Computed values

With r2SCAN, we obtain for the (110) surface of RuOsTe4 in P2/m (6.4 Å film) a work function of 4.6 eV. Calculations on the (100) surface of Y4ScSb5 in I4/m (19.1 Å film) with r2SCAN (remark: doubtful) yield a work function of 4.2 eV. Calculations on the (100) surface plane of La10O3Sn4 in I4/mmm, no. 139 with r2SCAN yield a work function of 2.7 eV. With r2SCAN, we obtain for the (0001) surface plane of BRh6Sn4 in P63/mmc, no. 194 (terminated by a half-occupied layer of Sn over 3 Rh) a work function of 4.7 eV. With r2SCAN, we obtain for the (111) surface plane of L21 GaMnRu2 (terminated by a half-occupied layer of Ga over Ru) a work function of 4.6 eV. Calculations on the (31-1) surface plane of AlCa6Mg3 in P21/m, no. 11 with r2SCAN yield a work function of 3.2 eV. Calculations on the (010) surface plane of Al5Co2NiRu2 in Amm2, no. 38 (8.1 Å slab) with PBEsol yield a work function of 4.9 eV. With r2SCAN, we obtain for the (110) surface plane of RuTe4Zr4 in I4/m, no. 87 a work function of 3.5 eV.